We ran r²SCAN on ScYLa2O6 in P2_1/c and found that its electron density of states mass is 2.0 m_e, its effective density of conduction states at 300 K is 6.9e+19 per cm³, its distance to the next conduction band is 0.26 eV, its hole mass is 3.1 m_e, its hole density of states mass is 6.9 m_e and its effective density of valence states at 300 K is 4.5e+20 per cm³.